Simulation summary

With r²SCAN, we obtain for intermetallic Ta₃Ti₃WIr₅ (Cmm2) (under an applied pressure of 5 GPa) a density of states N(E) averaged over approximately EF ± 0.4 eV of 0.592 states/eV per atom.
With LDA, we obtain for PdNi8CuSn2 (P3m1) a density of states N(E) averaged over approximately EF ± 0.4 eV of 1.244 states/eV per atom.
Calculations on Ti₂NbCN₂ (I4/mmm) with rev-vdW-DF2 yield a density of states N(E) averaged over approximately EF ± 0.4 eV of 0.383 states/eV per atom.
With GGA-PBEsol, we obtain for a Mg_Zn center (6-fold site) in intermetallic CaZn₂ (P6₃/mmc) (1 of 24 replaced) a density of states N(E) averaged over approximately EF ± 0.4 eV of 0.476 states/eV per atom.
Calculations on Ta₃Co₄Ge₂Si₂ (Immm) with GGA-PBEsol yield a density of states N(E) averaged over approximately EF ± 0.4 eV of 0.530 states/eV per atom, an isotropic shear modulus μ (Hill approximation) of 120.5 GPa, a Young's modulus E in the Hill approximation of 308.0 GPa, a ν_VRH of 0.278, a longitudinal sound velocity vl (polycrystalline) of 5.882 km/s and an aggregate shear-wave velocity VS of 3.264 km/s.
Calculations on a neutral V_N center in titanium gallium nitride (Ti₃Ga₂N) (P4₁32) (periodic cell with 24 atoms) with HSE yield a density of states N(E) averaged over approximately EF ± 0.4 eV of 0.535 states/eV per atom.
Calculations on a Mn_Al center (next to 9 Al and 3 Mo) in intermetallic MoAl₅ (C2/c) (1 of 30 replaced) with r²SCAN yield a density of states N(E) averaged over approximately EF ± 0.4 eV of 0.236 states/eV per atom, a spin polarisation of the electronic states near the Fermi level of -11.89 %, a total spin moment per cell of 4.21 μ_B and a maximum local spin moment of 3.682 μ_B.
Calculations on intermetallic ZrW₂ (P6₃/mmc) with r2SCAN+SOC yield a density of states N(E) averaged over approximately EF ± 0.4 eV of 0.559 states/eV per atom.